First-principles data

At the DFT (LDA) level, Ge₂N₈Si₃Sn in R-3m shows a lowest optical phonon at the zone centre (negative if imaginary) of 182.7 cm⁻¹.